Simulation summary

Q: What does r2SCAN+U give for BaCu3Mn4O12 [Im-3]?
A: The energy above hull is 94 meV/atom, the states at Fermi level is 0.12 per eV per atom, the unenhanced Sommerfeld coefficient is 5.6 mJ/(mol K²) and the density is 6.14 g/cm³.

Q: What does r2SCAN+U+rVV10 give for Br9 Rb3 V2 [P6₃/mmc]?
A: The isochoric heat capacity (50 K) is 195 J/(mol K), the isochoric heat capacity (100 K) is 279 J/(mol K), the isochoric heat capacity (200 K) is 326 J/(mol K), the isochoric heat capacity (298 K) is 337 J/(mol K), the isochoric heat capacity (600 K) is 346 J/(mol K) and the isochoric heat capacity (1000 K) is 349 J/(mol K).